Computed values

SrIn3 in Cmcm; r2SCAN meta-GGA; energy above hull 37 meV/atom; cohesive energy 2.70 eV/atom; states at Fermi level 0.44 per eV per atom; unenhanced Sommerfeld coefficient 4.12 mJ/(mol K²); density 6.23 g/cm³
CaIr6In6 in Immm, No. 71; r2SCAN meta-GGA; energy above hull 65 meV/atom; cohesive energy 4.81 eV/atom; states at Fermi level 0.73 per eV per atom; unenhanced Sommerfeld coefficient 22.4 mJ/(mol K²); density 12.96 g/cm³; formation energy with spin-orbit coupling -0.259 eV/atom
Zr2TiNiPd3As4 in Pm, No. 6; r2SCAN meta-GGA; energy above hull 36 meV/atom; cohesive energy 4.89 eV/atom; states at Fermi level 0.18 per eV per atom; unenhanced Sommerfeld coefficient 4.6 mJ/(mol K²); density 7.95 g/cm³
Zn2Ga6Al3 in R-3m, No. 166; r2SCAN meta-GGA; energy above hull 103 meV/atom; cohesive energy 2.69 eV/atom; states at Fermi level 0.32 per eV per atom; unenhanced Sommerfeld coefficient 8.4 mJ/(mol K²); density 5.70 g/cm³
Zr3Fe2Rh in P4/mmm, No. 123; r2SCAN meta-GGA; energy above hull 70 meV/atom; cohesive energy 5.63 eV/atom; states at Fermi level 0.57 per eV per atom; unenhanced Sommerfeld coefficient 8.10 mJ/(mol K²); density 8.03 g/cm³
Sr8Rh3IrO16 in I-4; r2SCAN meta-GGA; energy above hull 0.0 meV/atom; cohesive energy 5.19 eV/atom; states at Fermi level 0.33 per eV per atom; unenhanced Sommerfeld coefficient 22.1 mJ/(mol K²); density 6.28 g/cm³; formation energy with spin-orbit coupling -2.225 eV/atom
Zr2PdAl2 in P4/mbm; r2SCAN meta-GGA; energy above hull 43 meV/atom; cohesive energy 5.20 eV/atom; states at Fermi level 0.33 per eV per atom; unenhanced Sommerfeld coefficient 3.90 mJ/(mol K²); density 6.17 g/cm³
nickel monoaluminide (NiAl) in R-3, No. 148; r2SCAN meta-GGA; energy above hull 42 meV/atom; cohesive energy 4.76 eV/atom; states at Fermi level 0.28 per eV per atom; unenhanced Sommerfeld coefficient 1.32 mJ/(mol K²); density 5.97 g/cm³; vs lab value: NiAl (Pm-3m): density 5.86 g/cm³
ThCd3 in P63/mmc, No. 194; r2SCAN meta-GGA; energy above hull 3 meV/atom; cohesive energy 2.47 eV/atom; states at Fermi level 0.46 per eV per atom; unenhanced Sommerfeld coefficient 4.32 mJ/(mol K²); density 9.51 g/cm³; formation energy with spin-orbit coupling -0.189 eV/atom
Sr2Ca5Ag2 in Cmce, No. 64; r2SCAN meta-GGA; energy above hull 32 meV/atom; cohesive energy 2.32 eV/atom; states at Fermi level 0.85 per eV per atom; unenhanced Sommerfeld coefficient 18.09 mJ/(mol K²); density 2.81 g/cm³
YCu2GaGe in P4/nmm, No. 129; r2SCAN meta-GGA; energy above hull 0.0 meV/atom; cohesive energy 4.29 eV/atom; states at Fermi level 0.30 per eV per atom; unenhanced Sommerfeld coefficient 3.60 mJ/(mol K²); density 7.16 g/cm³
Zr3FeIr2Ga2Al in Cm, No. 8; r2SCAN meta-GGA; energy above hull 55 meV/atom; cohesive energy 5.79 eV/atom; states at Fermi level 0.26 per eV per atom; unenhanced Sommerfeld coefficient 5.58 mJ/(mol K²); density 9.67 g/cm³; formation energy with spin-orbit coupling -0.757 eV/atom
RbNp2F8 in C2/m, No. 12; r2SCAN meta-GGA; energy above hull 0.0 meV/atom; cohesive energy 5.45 eV/atom; states at Fermi level 0.77 per eV per atom; unenhanced Sommerfeld coefficient 20.0 mJ/(mol K²); density 6.80 g/cm³; formation energy with spin-orbit coupling -3.925 eV/atom
EuCuP in P63/mmc; r2SCAN meta-GGA; energy above hull 0.0 meV/atom; cohesive energy 4.18 eV/atom; states at Fermi level 0.42 per eV per atom; unenhanced Sommerfeld coefficient 3.00 mJ/(mol K²); density 7.03 g/cm³
ScTi2Al2 in P4/mbm, No. 127; r2SCAN meta-GGA; energy above hull 76 meV/atom; cohesive energy 4.44 eV/atom; states at Fermi level 1.20 per eV per atom; unenhanced Sommerfeld coefficient 14.10 mJ/(mol K²); density 3.53 g/cm³
Zr2Au6In in C2/m, No. 12; r2SCAN meta-GGA; energy above hull 32 meV/atom; cohesive energy 4.30 eV/atom; states at Fermi level 0.29 per eV per atom; unenhanced Sommerfeld coefficient 6.21 mJ/(mol K²); density 14.49 g/cm³; formation energy with spin-orbit coupling -0.512 eV/atom
HfNi4Pd in F-43m, No. 216; r2SCAN meta-GGA; energy above hull 0.0 meV/atom; cohesive energy 5.28 eV/atom; states at Fermi level 0.79 per eV per atom; unenhanced Sommerfeld coefficient 11.16 mJ/(mol K²); density 11.43 g/cm³; formation energy with spin-orbit coupling -0.434 eV/atom
Sc3Pd2Ag in P4/mmm, No. 123; r2SCAN meta-GGA; energy above hull 0.0 meV/atom; cohesive energy 4.55 eV/atom; states at Fermi level 0.67 per eV per atom; unenhanced Sommerfeld coefficient 9.48 mJ/(mol K²); density 6.80 g/cm³
Mg2Ni3Sn in R-3m, No. 166; r2SCAN meta-GGA; energy above hull 33 meV/atom; cohesive energy 3.64 eV/atom; states at Fermi level 0.44 per eV per atom; unenhanced Sommerfeld coefficient 6.18 mJ/(mol K²); density 6.34 g/cm³; formation energy with spin-orbit coupling -0.196 eV/atom
Ni5Si in Amm2; r2SCAN meta-GGA; energy above hull 107 meV/atom; cohesive energy 4.84 eV/atom; states at Fermi level 1.01 per eV per atom; unenhanced Sommerfeld coefficient 14.28 mJ/(mol K²); density 8.47 g/cm³
La2ZrAu3Al4 in P-4m2, No. 115; r2SCAN meta-GGA; energy above hull 79 meV/atom; cohesive energy 4.52 eV/atom; states at Fermi level 0.55 per eV per atom; unenhanced Sommerfeld coefficient 12.9 mJ/(mol K²); density 8.19 g/cm³; formation energy with spin-orbit coupling -0.733 eV/atom
Rh2WO6 in P42/mnm, No. 136; r2SCAN meta-GGA; energy above hull 0.0 meV/atom; cohesive energy 5.52 eV/atom; states at Fermi level 0.03 per eV per atom; unenhanced Sommerfeld coefficient 0.63 mJ/(mol K²); density 8.31 g/cm³; formation energy with spin-orbit coupling -1.524 eV/atom
CsPtTeO6 in P312, No. 149; r2SCAN meta-GGA; energy above hull 49 meV/atom; cohesive energy 3.89 eV/atom; states at Fermi level 0.09 per eV per atom; unenhanced Sommerfeld coefficient 1.98 mJ/(mol K²); density 5.66 g/cm³; formation energy with spin-orbit coupling -1.041 eV/atom
La3Mg3In8 in Immm, No. 71; r2SCAN meta-GGA; energy above hull 5 meV/atom; cohesive energy 3.09 eV/atom; states at Fermi level 0.37 per eV per atom; unenhanced Sommerfeld coefficient 12.0 mJ/(mol K²); density 6.35 g/cm³